Compound & Symmetry & Case & Functional & Calculated bandgap energy [eV] \\
\hline
MgZn6Se5Te2 & R3m & -0.8% biaxial strain in the (0001) plane & HSE06 & 1.23 \\
Be$_4$CsAs$_3$ & R-3m & - & r²SCAN+rVV10 & 0.60 \\
RbIO$_2$F$_2$ & Pca2$_1$ & - & HSE06 & 5.70 \\
Rh$_4$ZrMg$_3$ & R-3m & - & PBEsol & 0.00 \\
NbAlSr$_2$O$_6$ & Fm-3m & under biaxial strain of +2.25% in the (111) plane & HSE06 & 4.40 \\
HgP & Pa-3 & - & HSE06 & 0.75 \\
Na$_6$Si$_2$S$_7$ & C2/c & - & HSE06 & 4.27 \\
Ni$_2$ZrGe$_2$ & P4/nmm & - & HSE06 & 0.00 \\